Computed values

According to r2SCAN, B4HfTa2 [Immm, No. 71] has an elastic stiffness C44 of 263 GPa, an elastic stiffness C55 of 227 GPa and an elastic stiffness C66 of 279 GPa.
According to r2SCAN, Bi2FeHf2Ni [I-42d, No. 122] has an elastic stiffness C11 of 249 GPa, an elastic stiffness C12 of 70.4 GPa, an elastic stiffness C13 of 71.2 GPa, an elastic stiffness C33 of 252 GPa, an elastic stiffness C44 of 58.8 GPa and an elastic stiffness C66 of 56.5 GPa.